Computed values

Q: What does HSE06 give for AuAgCl6 (P312)?
A: The V/N is 24.9 Å^3/atom.